DFT (PBEsol) predicts that InHf4N4 in I4/m has a volume of the conventional unit cell of 251.5 Å³ and a number of formula units Z of 2. DFT (r2SCAN) gives NaLaEuF6 in P3 a volume of the conventional unit cell of 127.1 Å³, a number of formula units Z of 1 and a volume per atom of 14.12 Å³.